DFT results

| Crystal | Space group | Case | Theory | Specific surface energy [J/m^2] |
|---|---|---|---|---|
| yttrium nickel fluoride (Y$_{2}$NiF$_{8}$) | C2/m | (110) surface plane, 11.0 Å slab | DFT-r2SCAN | 1.13 |